{"compound": "TaNiSe2", "space_group": "P21/c", "method": "r2SCAN+rVV10", "Fermi-level DOS including spin-orbit effects [per eV per atom]": 0.27}